First-principles data

- MnZrO3 in R3c: PBEsol M$_{tot}$ per f.u. 0.00 μB
- Ca$_{3}$Ag$_{4}$Au$_{3}$ in I4/mmm: r2SCAN M$_{tot}$ per f.u. 0.00 μB
- ScClF₂ in P4/mmm: r2SCAN net moment per formula unit 0.00 μB
- MgZnO$_{2}$ in P4/mmm: r2SCAN total magnetic moment per formula unit 0.00 μB
- KCa4Y3ZrSb3Se4Cl in P4/nmm: LDA net magnetic moment 0.00 μB per formula unit
- Mo$_{4}$CP$_{3}$ in P6$_{3}$/mmc: r2SCAN magnetic moment 0.00 μB/formula unit
- La$_{2}$MoO$_{5}$ in P4/m: r2SCAN+U net magnetic moment 0.00 μB/formula unit
- Y$_{2}$GeS in R$\bar{3}$m: r2SCAN+rVV10 magnetic moment per formula unit 0.00 μB
- K2NpO2Br4 in C2/m: r2SCAN+U magnetic moment 0.00 μB/formula unit
- LuNiC2 in Amm2: PBE net moment per formula unit 0.00 μB
- Zr$_{2}$CrPd$_{9}$ in P4/mmm: r2SCAN net moment 0.00 μB/formula unit
- Sc$_{2}$Zr$_{2}$Ti$_{3}$MnP$_{4}$ in Cmm2: r2SCAN+rVV10 (remark: another spin order may be lower) net magnetic moment 1.69 μB per formula unit
- tetrataenite (NiFe): PBE net magnetic moment 3.28 μB per formula unit
- CoNi$_{2}$Cu$_{2}$Al$_{5}$ in P4mm: vdW-DF-cx total spin moment 0.44 μB per formula unit
- Y$_{7}$InCr$_{8}$Te$_{8}$O$_{48}$ in P$\bar{1}$: r2SCANh net magnetic moment 0.00 μB per formula unit
- Ba$_{3}$Mn$_{2}$O$_{8}$ in R$\bar{3}$m: r2SCAN+U total magnetic moment 0.00 μB per formula unit
- Mn$_{2}$Ni$_{2}$Be in P4/mmm: r2SCAN+rVV10 total magnetic moment 0.00 μB per formula unit
- VSe$_{3}$ in P2$_{1}$/m: r2SCAN+rVV10 total spin moment 0.00 μB/formula unit
- P$_{15}$S$_{2}$ in P$\bar{1}$: r2SCAN+rVV10 total magnetic moment 0.00 μB per formula unit
- FeCo$_{2}$B in I$\bar{4}$: PBE total magnetic moment per formula unit 4.4 μB
- TiW$_{4}$C$_{5}$ in R$\bar{3}$m: r2SCAN M$_{tot}$ per f.u. 0.00 μB
- MoCoNi14 in Amm2: r2SCAN total spin moment per formula unit 9.56 μB
- TlCrBr$_{4}$ in C2/c: r2SCAN+U+rVV10 total magnetic moment 3.0 μB per formula unit
- PuSb$_{2}$ in Cmce: HSEsol (remark: other calculations of this phase find no net moment) magnetic moment 4.99 μB per formula unit
- LiAlH4 in Pban: r2SCAN magnetic moment per formula unit 0.00 μB
- ZrTa2N in P4/nmm: r2SCAN total spin moment 0.00 μB/formula unit
- Ni$_{7}$Al in I4/mmm: BLYP M$_{tot}$ per f.u. 2.45 μB
- Fe$_{2}$MnPd$_{3}$Ni$_{2}$ in Pmmm: LDA (remark: not the ground state) total spin moment 9.32 μB per formula unit
- CsNa$_{2}$CuO$_{2}$ in I4/mmm: r2SCAN+rVV10 total magnetic moment per formula unit 0.00 μB
- UOBr3 in P42/mnm: r2SCAN+rVV10 magnetic moment per formula unit 0.00 μB
- PbCaV$_{2}$O$_{6}$ in P4/mmm: PBEsol (remark: doubtful; another spin order may be lower) total magnetic moment per formula unit 0.74 μB
- SrCaPt$_{2}$ in Cmcm: PBE total spin moment 0.00 μB per formula unit